Simulation summary

bilayer PbO | r²SCAN+rVV10 (remark: this method failed a lab check: normal stiffness) | k_n: 44.7 GPa/nm
BL ZrGeTe4 | r²SCAN+rVV10 | k_n: 40.7 GPa/nm | shear stiffness: 23.8 GPa/nm | vertical distance between the layers' facing surface atoms: 0.617 angstrom
bilayer Nb4Co2PdSe12 | r²SCAN+rVV10 | k_n: 66.8 GPa/nm | shear stiffness: 17.5 GPa/nm | vertical distance between the layers' facing surface atoms: 1.33 angstrom